Calculated properties

| crystal | symmetry | system | method | remark | result |
|---|---|---|---|---|---|
| TeSe2 | C2/m | -1% strain applied along the [001] axis | optB88-vdW | - | strain-induced change in total energy 0.385 meV per atom; longitudinal stress in uniaxial tension (+) or compression (−) -0.425 GPa |
| Ga3Os | P4_2/mnm | ε_biax = -1.2% in the (001) plane | PBEsol | - | strain-induced change in total energy 3.741 meV per atom; mean in-plane normal stress in the tension-positive convention -2.883 GPa |
| Al2ZnCu3 | Imma | ε_biax = -3.6% in the (001) plane, all other strains zero | r2SCAN | doubtful | strain-induced change in total energy 39.51 meV per atom |
| FeMnNb4Ta4 | Cmmm | uniaxial [010] strain of +2.4%, laterally clamped | r²SCAN+SOC | doubtful | strain-induced change in total energy 9.044 meV per atom |
| CdO | I4/m | uniaxial [100] strain of +3.6%, laterally clamped | PBEsol | - | strain-induced change in total energy 8.553 meV per atom; longitudinal stress in uniaxial tension (+) or compression (−) 3.982 GPa |
| CuKCl2 | R-3m | ε_biax = +2% in the (0001) plane | SevenNet-l3i5 (machine-learned potential) | - | strain-induced change in total energy 0.645 meV per atom; mean in-plane normal stress in the tension-positive convention 0.135 GPa |
| ordered AgScS1.5Se0.5 | C2 | ε_biax = +2% in the (001) plane, all other strains zero | PET-OMAD-S (machine-learned potential) | - | strain-induced change in total energy 7.252 meV per atom; mean in-plane normal stress in the tension-positive convention 2.337 GPa |
| P2-CoNaO2 | P6_3/mmc | [1-100], [0001] shear strain component = +1.5% | PBEsol | - | strain-induced change in total energy 0.394 meV per atom; shear stress σ_s 0.911 GPa |